Within DFT-PBEsol, bcc Pb is found to have a cell volume (2 atoms) of 59.80 Å³ and a volume per atom of 29.90 Å³.
CdInF3 (C2/m, no. 12) was studied in r2SCAN+rVV10, where its volume of the conventional unit cell equals 326.4 Å³ and its number of formula units Z equals 4.